First-principles data

Calculations on As$_2$SSc$_6$Te$_3$ (C2/m) with r2SCAN meta-GGA yield a volume of 22 Å³/atom.
Calculations on RuRhGaGe (F-43m) (on the lattice of RuCoGaGe) with DFT (PBEsol) yield an electron-phonon coupling constant λ of 0.133 and an electrons' mean free path at 300 K of 21.09 nm.
Calculations on C5H4O2N4 (P-1) with HSE06 hybrid DFT yield a calculated least direct gap of 4.20 eV and a calculated band gap with spin-orbit coupling of 4.19 eV.
With r2SCAN meta-GGA, we obtain for SrZnP$_2$ (strontium zinc phosphide) (Pnma) a resistivity times mean free path along worst axis of 728 ×10⁻¹⁶ Ω m².
Calculations on electrons in indium digermanate (Fd$\bar{3}$m) with HSE06 with spin–orbit coupling yield a Seebeck coefficient at 600 K (doping 1e+18 per cm³) of -400 μV/K, a Seebeck coefficient at 600 K (doping 1e+19 per cm³) of -210 μV/K and a Seebeck coefficient at 600 K (doping 1e+20 per cm³) of -68 μV/K.
Calculations on Li8LuScTi4Te13 (P3m1) with r2SCAN meta-GGA yield an energy above competing phases of 43 meV/atom and a states at Fermi level of 0.29 per eV per atom.
With HSE06 hybrid DFT, we obtain for MgZnO2 (P3m1) an electronic permittivity of 3.19, a refractive index of 1.79, a birefringence of 0.001, a reflectance below the gap of 0.080 and an electronic polarisability of 4.76 Å³ per formula unit.
Calculations on a Mg-for-Sc substitution ($\mathrm{Mg_{Sc}}$) in monoclinic wolframite scandium orthoniobate (at the defect's most favorable μ limit) with r2SCAN with HSE06 band edges (remark: further charges may be stable) yield a formation energy with Fermi level at valence band top (charge +3) of -0.64 eV, a formation energy with Fermi level at valence band top (charge +1) of 0.94 eV, a formation energy with Fermi level at valence band top (charge 0) of 1.70 eV and a formation energy with Fermi level at valence band top (charge -1) of 2.64 eV.
Calculations on holes in La3ReO8 (Cmcm) with HSE06 with spin–orbit coupling yield a Seebeck coefficient at 900 K (doping 1e+18 per cm³) of 824 μV/K, a Seebeck coefficient at 900 K (doping 1e+19 per cm³) of 626 μV/K, a Seebeck coefficient at 900 K (doping 1e+20 per cm³) of 428 μV/K and a Seebeck coefficient at 900 K (doping 1e+21 per cm³) of 228 μV/K.
Calculations on CdCl$_2$O$_2$Ra$_2$ (C2/m) with r2SCAN+rVV10 yield a calculated least direct gap with spin-orbit coupling of 3.72 eV.
Calculations on a missing P atom ($\mathrm{v_{P}}$) in ordered In$_{0.5}$Al$_{0.5}$P (I$\bar{4}$2d) (at the defect's most favorable μ limit) with r2SCAN with HSE06 band edges (remark: further charges may be stable) yield a formation energy with Fermi level at valence band top (charge -3) of 9.36 eV.
With r2SCAN with spin–orbit coupling, we obtain for BaPa2N4 (Fd-3m) a valence spin splitting of 0.00 meV, a valence spin splitting coefficient α of 0.00 eV Å, a conduction spin splitting of 0.00 meV and a conduction spin splitting coefficient α of 0.00 eV Å.